Simulation summary

1. AgBaSb (space group P6₃/mmc): r2SCAN+rVV10 constant-volume heat capacity at 50 K 44.1 J/(mol K), constant-volume heat capacity at 100 K 64.2 J/(mol K), constant-volume heat capacity at 200 K 71.7 J/(mol K), constant-volume heat capacity at 298 K 73.5 J/(mol K), constant-volume heat capacity at 600 K 74.4 J/(mol K), constant-volume heat capacity at 1000 K 74.7 J/(mol K)
2. CrSe₈V₃ (space group R3̄m): r2SCAN+rVV10 energy above the hull (EAH) 35 meV/atom, energy of cohesion 4.13 eV atom⁻¹, density of states at the Fermi energy 0.56 per eV per atom, bare electronic specific heat coefficient γ 15.8 mJ/(mol K²), density 5.55 g/cm^3
3. Bi₄La₈SnTe₃ (space group R3̄m): r2SCAN+rVV10 energy above the hull (EAH) 7 meV/atom, energy of cohesion 4.93 eV atom⁻¹, density of states at the Fermi energy 0.33 per eV per atom, bare electronic specific heat coefficient γ 12.3 mJ/(mol K²), density 7.19 g/cm^3, energy of formation including the spin-orbit interaction -1.485 eV atom⁻¹
4. Fe₄Ir₅V₄ (space group I4/m): r2SCAN energy above the hull (EAH) 115 meV/atom, energy of cohesion 5.92 eV atom⁻¹, density of states at the Fermi energy 0.81 per eV per atom, bare electronic specific heat coefficient γ 24.8 mJ/(mol K²), density 13.24 g/cm^3, energy of formation including the spin-orbit interaction -0.311 eV atom⁻¹
5. Ba₂₀Ga₅O₄₄Rh₇ (space group Pm): r2SCAN energy above the hull (EAH) 0.0 meV/atom, energy of cohesion 5.13 eV atom⁻¹, density of states at the Fermi energy 0.16 per eV per atom, bare electronic specific heat coefficient γ 28.9 mJ/(mol K²), density 6.16 g/cm^3
6. Ti3O4 (space group Fmmm): PBEsol+DMFT electronic specific-heat coefficient γ 6.426 mJ/(mol K²)
7. V7Ru (space group I4/mmm), -3% uniaxial strain along [001]: PBEsol+DMFT electronic specific-heat coefficient γ 22.624 mJ/(mol K²)
8. Co₃CuNi₃ (space group P6₃/m): r2SCAN energy above the hull (EAH) 84 meV/atom, energy of cohesion 4.51 eV atom⁻¹, density of states at the Fermi energy 0.91 per eV per atom, bare electronic specific heat coefficient γ 14.91 mJ/(mol K²), density 9.19 g/cm^3
9. Sc2CuGeO5 (space group P3m1): PBEsol+DMFT electronic specific-heat coefficient γ 10.422 mJ/(mol K²)
10. NbSe₄Te (space group C2/c): PBEsol+DMFT electronic specific-heat coefficient γ 12.222 mJ/(mol K²)
11. AuC₂Y₄ (space group Cmcm): r2SCAN energy above the hull (EAH) 62 meV/atom, energy of cohesion 5.54 eV atom⁻¹, density of states at the Fermi energy 0.47 per eV per atom, bare electronic specific heat coefficient γ 7.70 mJ/(mol K²), density 6.55 g/cm^3, energy of formation including the spin-orbit interaction -0.538 eV atom⁻¹
12. HfNi9Al2 (space group P4/mmm): r2SCAN energy above the hull (EAH) 8 meV/atom, energy of cohesion 5.06 eV atom⁻¹, density of states at the Fermi energy 0.59 per eV per atom, bare electronic specific heat coefficient γ 16.6 mJ/(mol K²), density 9.15 g/cm^3, energy of formation including the spin-orbit interaction -0.443 eV atom⁻¹
13. Al₂Y₃Zn (space group P3̄m1): r2SCAN energy above the hull (EAH) 15 meV/atom, energy of cohesion 3.94 eV atom⁻¹, density of states at the Fermi energy 0.47 per eV per atom, bare electronic specific heat coefficient γ 6.72 mJ/(mol K²), density 4.60 g/cm^3
14. Ba2Au4GaSn3 (space group P-4m2): r2SCAN energy above the hull (EAH) 4 meV/atom, energy of cohesion 3.67 eV atom⁻¹, density of states at the Fermi energy 0.44 per eV per atom, bare electronic specific heat coefficient γ 10.4 mJ/(mol K²), density 9.67 g/cm^3, energy of formation including the spin-orbit interaction -0.643 eV atom⁻¹
15. CuTi₃ (space group Fm3̄m), same cell size and shape as Ti₃Ir: PBEsol+DMFT electronic specific-heat coefficient γ 23.908 mJ/(mol K²)
16. Sr6Co5O15 (space group C2): r2SCAN+U S_vib at 50 K 36 J/(mol K), S_vib at 100 K 133 J/(mol K), S_vib at 200 K 341 J/(mol K), S_vib at 298 K 520 J/(mol K), S_vib at 600 K 915 J/(mol K), S_vib at 1000 K 1232 J/(mol K)
17. Al₉La₂Pd₃ (space group C2/c): r2SCAN energy above the hull (EAH) 21 meV/atom, energy of cohesion 4.45 eV atom⁻¹, density of states at the Fermi energy 0.39 per eV per atom, bare electronic specific heat coefficient γ 12.9 mJ/(mol K²), density 5.54 g/cm^3
18. H₆LaRh (space group R3̄m): r2SCAN wavenumber of the lowest-lying optical phonon at the Brillouin zone centre (negative if imaginary) 79.11 cm^-1, average linear CTE at room temperature 11.12 ppm/°C, basal-plane linear expansion coefficient α⊥ at room temperature 14.97 ppm/°C, linear expansion coefficient α∥c at room temperature 3.419 ppm/°C, heat-capacity-weighted average of the mode Grüneisen parameters at room temperature 1.149, isobaric heat capacity Cp at room temperature 91.20 J/(mol K)
19. AsTiY (space group I4/mmm): r2SCAN energy above the hull (EAH) 88 meV/atom, energy of cohesion 5.01 eV atom⁻¹, density of states at the Fermi energy 0.60 per eV per atom, bare electronic specific heat coefficient γ 4.26 mJ/(mol K²), density 5.74 g/cm^3
20. Ge₂Mo (space group P6₂22): PBEsol+DMFT electronic specific-heat coefficient γ 1.005 mJ/(mol K²)
21. Ir3Se8 (space group R-3): r2SCAN energy above the hull (EAH) 0.0 meV/atom, energy of cohesion 4.14 eV atom⁻¹, density of states at the Fermi energy 0.38 per eV per atom, bare electronic specific heat coefficient γ 9.8 mJ/(mol K²), density 9.21 g/cm^3, energy of formation including the spin-orbit interaction -0.346 eV atom⁻¹
22. RuTa₂ (space group P3̄m1): r2SCAN energy above the hull (EAH) 18 meV/atom, energy of cohesion 7.74 eV atom⁻¹, density of states at the Fermi energy 0.35 per eV per atom, bare electronic specific heat coefficient γ 2.46 mJ/(mol K²), density 15.7 g/cm^3, energy of formation including the spin-orbit interaction -0.342 eV atom⁻¹
23. Au₅Fe₂Pd₅ (space group C2/m): r2SCAN energy above the hull (EAH) 44 meV/atom, energy of cohesion 4.01 eV atom⁻¹, density of states at the Fermi energy 0.52 per eV per atom, bare electronic specific heat coefficient γ 14.6 mJ/(mol K²), density 14.41 g/cm^3, energy of formation including the spin-orbit interaction -0.107 eV atom⁻¹
24. Li3PaZr2S6 (space group C2/m): r2SCAN energy above the hull (EAH) 31 meV/atom, energy of cohesion 5.09 eV atom⁻¹, density of states at the Fermi energy 0.31 per eV per atom, bare electronic specific heat coefficient γ 8.6 mJ/(mol K²), density 4.66 g/cm^3, energy of formation including the spin-orbit interaction -1.737 eV atom⁻¹